Calculated properties

We ran BEEF-vdW on SnGePt₂O₈ (Immm, no. 71) and found that its conventional cell volume is 272.8 Å³, its number of formula units Z is 2 and its volume per atom is 11.37 Å³.
When cubic LaTiO₃ is calculated with r²SCAN, the unit cell volume (5 atoms) is 60.85 Å³.